Calculations on TiZrIn in I4mm with hybrid DFT (HSE06) yield a volume of 20.5 Å³/atom.
Calculations on Sc3AgS in Pnma with DFT (r2SCAN) yield a density of 4.38 g/cm³, an energy above competing phases of 58 meV/atom, a cohesive energy of 4.50 eV/atom and a states at Fermi level of 0.56 per eV per atom.
Calculations on Sr2Pd6SnAs in R-3m with DFT (r2SCAN) yield a states at the Fermi level of 0.42 per eV per atom.
Calculations on Na5Nd4Si4O16F in I-4 with DFT (r2SCAN) (remark: signs depend on the cell's orientation) yield a Pockels coefficient (r63) of 0.34 pm/V, a Pockels coefficient (r41) of 0.19 pm/V, a Pockels coefficient (r13) of 0.10 pm/V and a Pockels coefficient (r51) of 0.07 pm/V.